DFT results

Task: estimate the HSE06 + spin-orbit coupling result for p-type conduction in Ba(C$_{2}$H$_{2}$O$_{4}$)(C$_{2}$O$_{4}$)·2H$_{2}$O (space group C2/c) (remark: The holes are so heavy that they may hop rather than move in bands, which the calculation assumes).
Answer: Seebeck coefficient at 600 K (doping 1e+18 per cm³) 789 μV/K, Seebeck coefficient at 600 K (doping 1e+19 per cm³) 591 μV/K, Seebeck coefficient at 600 K (doping 1e+20 per cm³) 392 μV/K and Seebeck coefficient at 600 K (doping 1e+21 per cm³) 187 μV/K